First-principles data

* BaYCuTe₃ in Cmcm, #63: HSE06 + SOC undoped Seebeck coefficient with scattering by density of states (600 K) 77 μV/K, undoped Seebeck coefficient with scattering by density of states (900 K) -45 μV/K
* Au₂ZrTe₃ in C2/m, #12: r2SCAN+rVV10 gap slope with pressure -31.7 meV/GPa, theoretical gap slope with log volume 1.44 eV, theoretical least direct gap slope with log volume 1.44 eV, hydrostatic bulk modulus 45.5 GPa
* Mg₈Zn₂Ga in C2/m, #12: r2SCAN absorption of a small sphere in water (400 to 700 nm) 6.8 μm²/μm³, absorption of a small sphere in water (700 to 1350 nm) 2.2 μm²/μm³
* Ba₄TiIrO₈ in Cmmm, #65: r2SCAN net moment 0.00 μB/atom